Computed values

[DFT (r2SCAN)] AgCuSe3 (C2/c): unit-cell volume (Z = 8) = 905.6 Å³
[SevenNet-0 (machine-learned potential)] As4KRbRe4 (C2/m) (remark: doubtful: it relaxed to a cell whose proportions differ from the given one's by over 8%): cell volume V = 476.2 Å³, number of formula units Z = 2
[PET-OMAD-S (machine-learned potential)] AlAuMo (I4mm): cell volume V = 92.63 Å³, number of formula units Z = 2
[DFT (r2SCAN)] AuNi2Zn (I4/mmm): volume of the conventional unit cell (Z = 2) = 102.9 Å³
[HSEsol+SOC] InP2Zn2 (I4/mmm): unit cell volume (10 atoms) = 189.9 Å³
[SevenNet-l3i5+D3(BJ) (machine-learned potential)] CCuNO (P21/m): cell volume = 103.7 Å³, number of atoms in the cell = 8
[DFT (r2SCAN)] Cu3Sc2Si (P63/mmc): volume of the unit cell = 176.3 Å³, number of formula units Z = 2
[DFT (PBEsol)] C2NbSn (P-4m2): cell volume V = 60.52 Å³, number of formula units Z = 1
[mBEEF] Ag2P2Yb (P-3m1): volume of the conventional unit cell (5 atoms) = 98.86 Å³
[DFT (PBEsol)] Ba3Ca (P-6m2): volume of the conventional unit cell = 213.1 Å³, number of formula units Z = 1, volume per atom = 53.26 Å³
[DFT (r2SCAN)] FeLi2MnO8V2 (C2/m): volume of the unit cell = 306.9 Å³, number of formula units Z = 2
[HSE06+D3] Tl2Cu2GeS4 (Ccce): unit cell volume = 748.1 Å³, number of formula units Z = 4, volume per atom = 20.78 Å³
[r2SCAN+rVV10] HgK6Se4 (P63mc): volume of the unit cell = 723.6 Å³, number of atoms in the cell = 22
[DFT (PBE)] Al3Li (I4/mmm): unit cell volume (8 atoms) = 130.9 Å³, volume per atom = 16.37 Å³
[DFT-LDA] MgSc2In (P4/mmm): volume of the unit cell = 83.69 Å³, number of atoms in the cell = 4
[DFT (r2SCAN)] ordered Cs0.75Rb0.25BiH (P1): conventional cell volume = 439.0 Å³, number of atoms in the cell = 12, volume per atom = 36.58 Å³